{"compound": "Co₂ScC", "space_group": "#180", "method": "r2SCAN", "logarithmic derivative of the magnetic moment with respect to volume": 3.73, "incompressibility K [GPa]": 187}
{"compound": "NiZnBi₂O₆", "space_group": "#14", "method": "r2SCAN+U", "logarithmic derivative of the magnetic moment with respect to volume": 0.64, "incompressibility K [GPa]": 112}
{"compound": "PtCo₂", "space_group": "#62", "method": "r2SCAN", "logarithmic derivative of the magnetic moment with respect to volume": 0.38, "incompressibility K [GPa]": 216}
{"compound": "ScMnCoSi2", "space_group": "I-4m2", "method": "r2SCAN", "logarithmic derivative of the magnetic moment with respect to volume": 1.08, "incompressibility K [GPa]": 140}
{"compound": "La2YMg5", "space_group": "I4/mmm", "method": "r2SCAN", "logarithmic derivative of the magnetic moment with respect to volume": 3.17, "incompressibility K [GPa]": 36.4}
{"compound": "Y6ZnSb2", "space_group": "P-62m", "method": "r2SCAN+rVV10", "logarithmic derivative of the magnetic moment with respect to volume": 0.28, "incompressibility K [GPa]": 62.5}
{"compound": "AgFeY₃", "space_group": "#11", "method": "r2SCAN", "logarithmic derivative of the magnetic moment with respect to volume": 0.74, "incompressibility K [GPa]": 56.5}
{"compound": "Pt₂Ca₂O₇", "space_group": "#227", "method": "r2SCAN", "logarithmic derivative of the magnetic moment with respect to volume": 0.20, "incompressibility K [GPa]": 165}
{"compound": "CuIr2O6", "space_group": "P321", "method": "r2SCAN", "logarithmic derivative of the magnetic moment with respect to volume": 1.42, "incompressibility K [GPa]": 247}
{"compound": "Al₂In₅Ti₄", "space_group": "#10", "method": "r2SCAN", "logarithmic derivative of the magnetic moment with respect to volume": 5.92, "incompressibility K [GPa]": 89.9}
{"compound": "Zn₂Ni₂Mn", "space_group": "#12", "method": "r2SCAN", "logarithmic derivative of the magnetic moment with respect to volume": 0.53, "incompressibility K [GPa]": 146}
{"compound": "TaMnFeAl", "space_group": "F-43m", "method": "r2SCAN", "logarithmic derivative of the magnetic moment with respect to volume": 1.05, "incompressibility K [GPa]": 149}
{"compound": "Fe3Ir8", "space_group": "C2/m", "method": "r2SCAN", "logarithmic derivative of the magnetic moment with respect to volume": 0.80, "incompressibility K [GPa]": 301}
{"compound": "Ni5Ir4", "space_group": "I4/mmm", "method": "r2SCAN", "logarithmic derivative of the magnetic moment with respect to volume": 3.34, "incompressibility K [GPa]": 273}
{"compound": "manganese distannide (MnSn₂)", "space_group": "#140", "method": "r2SCAN", "logarithmic derivative of the magnetic moment with respect to volume": 0.83, "incompressibility K [GPa]": 56.4}
{"compound": "AuCo₄Nb", "space_group": "#216", "method": "r2SCAN", "logarithmic derivative of the magnetic moment with respect to volume": 1.05, "incompressibility K [GPa]": 200}